DFT results

| Compound | Symmetry | Functional | Unit cell volume [Å³] | Number of formula units Z |
|---|---|---|---|---|
| As1 Zr3 | P4_2/n | r2SCAN | 664.6 | 8 |